Simulation summary

formula, symmetry, functional, maximum principal long-wavelength index of refraction, Wemple–DiDomenico oscillator energy [eV]
HfTiO₄ (hafnium titanium oxide), "I4₁/a, no. 88", "r2SCAN with the gap of HSE06, with independent particles", 2.25, 8.8
RbIn₅S₈ (rubidium indium sulfide), "C2/m, no. 12", "r2SCAN+rVV10 with the gap of HSE06, with independent particles", 2.53, 5.5
1T-GeS₂, "P3̄m1, no. 164", "r2SCAN with the gap of HSE06, with independent particles", 2.94, 5.3
Hf₂TiO₆ (hafnium titanium oxide), "I4₁/a, no. 88", "r2SCAN with the gap of HSE06, with independent particles", 2.20, 9.3